Calculated properties

Within HSE06, Na2MnAuBr6 (#1) is found to have a sizes of the largest moments within atomic spheres (Mn) of 4.09 μB.